DFT results

r²SCAN predicts that δ-WN (P-6m2) has a unit-cell volume of 20.51 Å³ and a number of formula units Z of 1.

EAM (force field) gives L12 Au3Cu a cell volume of 62.84 Å³ and a number of atoms in the cell of 4.

vdW-DF2 gives VO (vanadium monoxide) (R-3m, no. 166) a cell volume V (hexagonal axes, 6 atoms) of 57.59 Å³ and a volume per atom of 9.599 Å³.

GGA-PBE gives Cr6GaBi (P-6m2, no. 187) a unit-cell volume of 111.6 Å³ and a number of formula units Z of 1.

PET-OMat-S (machine-learned potential) predicts that BaHCl (P4/nmm) has a cell volume V (Z = 2) of 143.5 Å³.

PET-MAD-S 1.6 (machine-learned potential) gives nickeline (NiAs) (P63/mmc) a cell volume (Z = 2) of 56.12 Å³.

r²SCAN gives HfMn6Sn6 (P6/mmm, no. 191) (remark: doubtful) a volume of the unit cell of 245.0 Å³, a number of formula units Z of 1 and a volume per atom of 18.84 Å³.

GGA-PBEsol predicts that LiSc2O3 (I41/amd, no. 141) has a volume of the conventional unit cell (48 atoms) of 480.5 Å³.

r2SCAN+rVV10 gives SrCaZn3Se5 (P213, no. 198) a unit cell volume (Z = 4) of 1018 Å³.

GGA-PBE gives Li3Tl (Fm-3m, no. 225) a unit cell volume of 297.6 Å³ and a number of formula units Z of 4.

r²SCAN gives CsNa2RhCl6 (R-3, no. 148) a volume of the unit cell (hexagonal axes) of 929.3 Å³ and a number of atoms in the cell of 30.

r²SCAN gives VW8Os (I4/mmm, no. 139) a unit cell volume of 618.4 Å³ and a number of atoms in the cell of 40.

r²SCAN predicts that Tm3AuO6 (P-1) has a unit cell volume (Z = 1) of 128.8 Å³.

vdW-DF-cx gives fcc iridium (Fm-3m, no. 225) a unit cell volume (4 atoms) of 56.85 Å³.

PET-OMAD-S (machine-learned potential) predicts that Sc4SbAs3 (Pm-3m) has a volume of the conventional unit cell (8 atoms) of 168.7 Å³.

r²SCAN predicts that EuRu2As2 (I4/mmm, no. 139) has a cell volume V of 188.0 Å³ and a number of atoms in the cell of 10.